DFT results

Calculations on CdAlBiTe (R3m) with r²SCAN+rVV10 yield a heat capacity at 50 K and constant volume of 46.0 J/(mol K), a heat capacity at 100 K and constant volume of 71.6 J/(mol K), a heat capacity at 200 K and constant volume of 89.6 J/(mol K), a heat capacity at 298 K and constant volume of 94.8 J/(mol K), a heat capacity at 600 K and constant volume of 98.4 J/(mol K) and a heat capacity at 1000 K and constant volume of 99.2 J/(mol K).
With r²SCAN+rVV10, we obtain for trigonal RuCuCs2Cl6 (P-3m1) an energy above hull (E_hull) of 8 meV/atom, a cohesive energy of 3.49 eV/atom, a density of states at the Fermi energy of 0.18 per eV per atom, a band value of the electronic specific heat coefficient of 4.2 mJ/(mol K²) and a calculated density of 4.16 g cm⁻³.
Calculations on hexagonal BiNiLa (P6_3/mmc) with PBEsol+DMFT yield a Sommerfeld coefficient γ of 3.618 mJ/(mol K²).
Calculations on tetragonal In5Se (P4/mmm) with r2SCAN meta-GGA yield an energy above hull (E_hull) of 129 meV/atom, a cohesive energy of 2.52 eV/atom, a density of states at the Fermi energy of 0.32 per eV per atom, a band value of the electronic specific heat coefficient of 4.56 mJ/(mol K²) and a calculated density of 6.89 g cm⁻³.
Calculations on MoAl3 (C2/m) with r2SCAN meta-GGA yield an energy above hull (E_hull) of 0.0 meV/atom, a cohesive energy of 4.46 eV/atom, a density of states at the Fermi energy of 0.02 per eV per atom, a band value of the electronic specific heat coefficient of 0.24 mJ/(mol K²) and a calculated density of 4.91 g cm⁻³.
With PBEsol+DMFT, we obtain for monoclinic Co5Ca2Ge4 (C2/m) a Sommerfeld coefficient γ of 23.36 mJ/(mol K²).
With r2SCAN meta-GGA, we obtain for cubic Rh2NiTe4 (Fd-3m) an energy above hull (E_hull) of 0.0 meV/atom, a cohesive energy of 3.93 eV/atom, a density of states at the Fermi energy of 0.34 per eV per atom, a band value of the electronic specific heat coefficient of 5.60 mJ/(mol K²), a calculated density of 8.06 g cm⁻³ and a formation energy per atom including spin-orbit coupling of -0.408 eV/atom.
Calculations on hexagonal Sn2IrTi6 (P-62m) with r2SCAN meta-GGA yield an energy above hull (E_hull) of 37 meV/atom, a cohesive energy of 5.12 eV/atom, a density of states at the Fermi energy of 0.48 per eV per atom, a band value of the electronic specific heat coefficient of 10.26 mJ/(mol K²), a calculated density of 7.29 g cm⁻³ and a formation energy per atom including spin-orbit coupling of -0.480 eV/atom.
With r²SCAN+rVV10, we obtain for IZO glass (In:Zn = 56:44) (remark: a learned potential made the glass) a vibrational entropy at 300 K of 2.78 k_B per atom and a zero-point energy (ZPE) of 58.4 meV/atom.
Calculations on tetragonal AlAu4Cu3 (I4/mmm) with r2SCAN meta-GGA yield an energy above hull (E_hull) of 0.0 meV/atom, a cohesive energy of 3.78 eV/atom, a density of states at the Fermi energy of 0.28 per eV per atom, a band value of the electronic specific heat coefficient of 5.28 mJ/(mol K²), a calculated density of 14.09 g cm⁻³ and a formation energy per atom including spin-orbit coupling of -0.173 eV/atom.
Calculations on MoCoGaC (P63mc) with PBEsol+DMFT yield a Sommerfeld coefficient γ of 0.604 mJ/(mol K²).
With PBEsol+DMFT, we obtain for monoclinic PtMoSe3Te (Cm) a Sommerfeld coefficient γ of 12.540 mJ/(mol K²).
Calculations on tetragonal Ni15ZrSb4 (P4/mmm) with r2SCAN meta-GGA yield an energy above hull (E_hull) of 49 meV/atom, a cohesive energy of 4.44 eV/atom, a density of states at the Fermi energy of 0.76 per eV per atom, a band value of the electronic specific heat coefficient of 36.0 mJ/(mol K²), a calculated density of 9.59 g cm⁻³ and a formation energy per atom including spin-orbit coupling of -0.151 eV/atom.
Calculations on AlB2-type zirconium boride (ZrB2) with r2SCAN meta-GGA yield an entropy of lattice vibrations at 50 K of 0.6 J/(mol K), an entropy of lattice vibrations at 100 K of 4.8 J/(mol K), an entropy of lattice vibrations at 200 K of 19.8 J/(mol K), an entropy of lattice vibrations at 298 K of 36.0 J/(mol K), an entropy of lattice vibrations at 600 K of 76.5 J/(mol K) and an entropy of lattice vibrations at 1000 K of 111.9 J/(mol K). In experiments on it, the standard entropy is 35.9 J/(mol K) (298 K).
With r²SCAN+rVV10, we obtain for Na2SrMgBi2 (Pmc21) a heat capacity at 50 K and constant volume of 72.6 J/(mol K), a heat capacity at 100 K and constant volume of 117.0 J/(mol K), a heat capacity at 200 K and constant volume of 139.8 J/(mol K), a heat capacity at 298 K and constant volume of 145.2 J/(mol K), a heat capacity at 600 K and constant volume of 148.2 J/(mol K) and a heat capacity at 1000 K and constant volume of 149.4 J/(mol K).
Calculations on tetragonal Au2Cu2ZrMg2Sc (P-4m2) with r2SCAN meta-GGA yield an energy above hull (E_hull) of 29 meV/atom, a cohesive energy of 3.93 eV/atom, a density of states at the Fermi energy of 0.59 per eV per atom, a band value of the electronic specific heat coefficient of 11.20 mJ/(mol K²), a calculated density of 8.44 g cm⁻³ and a formation energy per atom including spin-orbit coupling of -0.475 eV/atom.
Calculations on orthorhombic Sn6NiHo2 (Cmmm) with r2SCAN meta-GGA (remark: 4f levels left out) yield an energy above hull (E_hull) of 0.0 meV/atom, a density of states at the Fermi energy of 0.31 per eV per atom, a band value of the electronic specific heat coefficient of 6.66 mJ/(mol K²), a calculated density of 8.51 g cm⁻³ and a formation energy per atom including spin-orbit coupling of -0.475 eV/atom.
Calculations on monoclinic Ba2GeTe5 (Cm) with r²SCAN+rVV10 yield a heat capacity at 50 K and constant volume of 123.2 J/(mol K), a heat capacity at 100 K and constant volume of 168.8 J/(mol K), a heat capacity at 200 K and constant volume of 190.4 J/(mol K), a heat capacity at 298 K and constant volume of 195.2 J/(mol K), a heat capacity at 600 K and constant volume of 198.4 J/(mol K) and a heat capacity at 1000 K and constant volume of 199.2 J/(mol K).
Calculations on orthorhombic Ti2HfN (Cmmm) with r2SCAN meta-GGA yield a specific heat (300 K) of 0.293 J/g·K and an electronic contribution to the heat capacity of 1.2 J/(mol K).
Calculations on monoclinic Sn3TiS4Te4 (C2) (-1.5% biaxial strain in the (100) plane) with PBEsol+DMFT yield a Sommerfeld coefficient γ of 8.41 mJ/(mol K²).
Calculations on stannite-type SnHgCu2Se4 with r2SCAN meta-GGA yield an entropy of lattice vibrations at 50 K of 62.4 J/(mol K), an entropy of lattice vibrations at 100 K of 144.0 J/(mol K), an entropy of lattice vibrations at 200 K of 260.0 J/(mol K), an entropy of lattice vibrations at 298 K of 335.2 J/(mol K), an entropy of lattice vibrations at 600 K of 472.0 J/(mol K) and an entropy of lattice vibrations at 1000 K of 573.6 J/(mol K).
With r2SCAN meta-GGA, we obtain for monoclinic In3Cu2La2 (C2/m) an energy above hull (E_hull) of 87 meV/atom, a cohesive energy of 3.68 eV/atom, a density of states at the Fermi energy of 0.52 per eV per atom, a band value of the electronic specific heat coefficient of 8.61 mJ/(mol K²) and a calculated density of 7.49 g cm⁻³.
With r2SCAN meta-GGA, we obtain for YAuO (P4/nmm) an energy above hull (E_hull) of 49 meV/atom, a cohesive energy of 5.90 eV/atom, a density of states at the Fermi energy of 0.05 per eV per atom, a band value of the electronic specific heat coefficient of 0.33 mJ/(mol K²), a calculated density of 9.39 g cm⁻³ and a formation energy per atom including spin-orbit coupling of -2.425 eV/atom.
Calculations on orthorhombic Cu2PdMg8 (Immm) with r2SCAN meta-GGA yield an energy above hull (E_hull) of 62 meV/atom, a cohesive energy of 2.47 eV/atom, a density of states at the Fermi energy of 0.34 per eV per atom, a band value of the electronic specific heat coefficient of 8.7 mJ/(mol K²) and a calculated density of 3.52 g cm⁻³.